Q: What does r²SCAN+rVV10 give for monoclinic Sn3SeS3 (P21/m)?
A: The Fermi-level DOS projected onto Sn 5s orbitals (per eV per Sn atom) is 0.017, the Fermi-level DOS projected onto Sn 5p orbitals (per eV per Sn atom) is 0.006, the Fermi-level DOS projected onto Se 4p orbitals (per eV per Se atom) is 0.014 and the Fermi-level DOS projected onto S 3p orbitals (per eV per S atom) is 0.020.